Calculated properties

Ru
functional: r²SCAN
conventional cell volume: 27.09 Å³
number of atoms in the cell: 2

Mg7Zn16AlAs16 [C2/m]
functional: B3LYP
conventional cell volume (80 atoms): 1609 Å³